Q: What does r2SCAN meta-GGA give for KCu2TaSe4 in Ama2?
A: The magnetic moment is 0.0 μB per atom.

Q: What does r2SCAN meta-GGA give for CdPdAs4O12 in P-31m, #162?
A: The magnetic moment is 0.0 μB per atom.

Q: What does r2SCAN+rVV10 give for CsTa8Si8N20 in P-6m2, #187 (remark: the magnetic order is undecided)?
A: The magnetic moment is 0.0 μB per atom.

Q: What does r2SCAN meta-GGA give for Sc3TiCo8 in R3m?
A: The magnetic moment is 0.7 μB per atom.

Task: estimate the r2SCAN meta-GGA result for Cu2MnTiS4 in Fmm2, #42.
Answer: magnetic moment 0.0 μB per atom

Q: What does r2SCAN+U give for SrNi2(PO4)2 in P-1, #2?
A: The magnetic moment is 0.0 μB per atom.

Q: What does AM05 give for CrV2ZnN in P4/mmm, #123 (remark: doubtful)?
A: The magnetic moment is 0.0 μB per atom.

Task: estimate the r2SCAN meta-GGA result for Zn2Hf5N3 in R-3m, #166.
Answer: magnetic moment 0.0 μB per atom

Task: estimate the r2SCAN+U result for Cu3Ge2Os2O12 in Pn-3.
Answer: magnetic moment 0.2 μB per atom

Task: estimate the r2SCANh result for TlAg16Ga7Al8S32 in I-4, #82.
Answer: magnetic moment 0.0 μB per atom

Task: estimate the r2SCAN+U result for K2CuO2 in Immm.
Answer: magnetic moment 0.0 μB per atom

Task: estimate the r2SCAN meta-GGA result for Cs2AgTaSe4 in Fddd, #70.
Answer: magnetic moment 0.0 μB per atom

Task: estimate the r2SCAN+rVV10 result for boron diselenide (BSe2) in P21/c, #14.
Answer: magnetic moment 0.0 μB per atom

Task: estimate the r2SCAN meta-GGA result for CeYSeS in R3m, #160.
Answer: magnetic moment 0.3 μB per atom

Task: estimate the r2SCAN meta-GGA result for ScVP in Pnma.
Answer: magnetic moment 0.0 μB per atom

Task: estimate the r2SCAN meta-GGA result for W2Pt2C in R-3m, #166.
Answer: magnetic moment 0.0 μB per atom